Within r2SCAN+rVV10, TlReO2F4 in P-421m is found to have a unit cell volume of 278.1 Å³, a number of atoms in the cell of 16 and a volume per atom of 17.38 Å³. Within rev-vdW-DF2, Po₂As₂Se in R3̄m is found to have a unit cell volume (hexagonal axes, 15 atoms) of 418.4 Å³ and a volume per atom of 27.90 Å³. Within r2SCAN+rVV10, HfTaNbO₇ (hafnium tantalum niobium oxide) in P1 is found to have a unit cell volume (Z = 2) of 201.2 Å³ and a volume per atom of 10.06 Å³. Mg₂ZrAu intermetallic in I4/mmm was studied in EAM (force field) (remark: doubtful: it relaxed to a cell whose proportions differ from the given one's by over 8%), where its cell volume (Z = 4) equals 327.3 Å³. Within PET-OMat-S (machine-learned potential), MoCo₂ intermetallic in Fd3̄m is found to have a conventional cell volume of 287.4 Å³ and a number of formula units Z of 8. YPdAu₄ intermetallic in R3m was studied in HSE, where its unit cell volume (hexagonal axes) equals 342.1 Å³ and its number of atoms in the cell equals 18. Within GGA-PBEsol, InB₂P₃ in Imm2 is found to have a unit cell volume (12 atoms) of 181.3 Å³. Within GGA-PBEsol, RbInTe₂ (rubidium indium telluride) in I4/mcm is found to have a unit cell volume of 565.5 Å³ and a number of formula units Z of 4. Within r2SCAN+D3(BJ), Hf2Pt3SSe9 in Cm is found to have a volume of the conventional unit cell (Z = 2) of 677.2 Å³. AuLi₂AsS₄ in P4̄2m was studied in WC, where its unit cell volume equals 167.1 Å³ and its number of atoms in the cell equals 8. Hf₂ZrMoN₄ (hafnium zirconium molybdenum nitride) in P2/m was studied in GGA-PBEsol, where its volume of the conventional unit cell equals 88.82 Å³ and its number of atoms in the cell equals 8. GeZr₂O₆ in C2 was studied in GGA-PBE, where its unit-cell volume equals 384.3 Å³, its number of formula units Z equals 2 and its volume per atom equals 21.35 Å³. Nb2O5 in Pmm2 was studied in MACE-MPA-0 (machine-learned potential), where its volume of the conventional unit cell (14 atoms) equals 183.9 Å³ and its volume per atom equals 13.13 Å³. Within r²SCAN, Mg₄AgGa₅ intermetallic in P4/mmm is found to have a unit cell volume of 180.5 Å³ and a number of formula units Z of 1. Within r²SCAN, Bi₃IrO₇ (bismuth iridium oxide) in Cmcm is found to have a volume of the unit cell of 616.9 Å³, a number of atoms in the cell of 44 and a volume per atom of 14.02 Å³. Within r2SCAN+rVV10, LiTaN₂ (lithium tantalum nitride) in I4₁/amd is found to have a cell volume V of 159.4 Å³ and a number of formula units Z of 4. Within r²SCAN, K₂P₄O₁₁ in C2 is found to have a cell volume V of 543.7 Å³ and a number of formula units Z of 2. Within vdW-DF3-opt1, AuZnGe (gold zinc germanide) in F4̄3m is found to have a cell volume of 224.3 Å³, a number of atoms in the cell of 12 and a volume per atom of 18.69 Å³. MgZn₃Te₄ (magnesium zinc telluride) in P4̄3m was studied in PET-OMat-S+D3(BJ) (machine-learned potential), where its cell volume equals 235.0 Å³ and its number of formula units Z equals 1. Within PET-OMat-S+D3(BJ) (machine-learned potential), scheelite-type LuVO4 in I41/a is found to have a volume of the conventional unit cell of 272.1 Å³ and a number of formula units Z of 4. Rb₄SeTe in R3̄m was studied in vdW-DF3-opt1, where its cell volume (hexagonal axes) equals 816.2 Å³ and its number of formula units Z equals 3. Ba5Nb2O9(O2) in C2/c was studied in r²SCAN, where its unit-cell volume (Z = 4) equals 1167 Å³ and its volume per atom equals 16.21 Å³. Within HISS, FeIn in P6/mmm is found to have a cell volume V of 117.5 Å³ and a number of atoms in the cell of 6. Within r²SCAN, PbFCl-type LaSeF is found to have a volume of the conventional unit cell of 123.8 Å³ and a number of atoms in the cell of 6.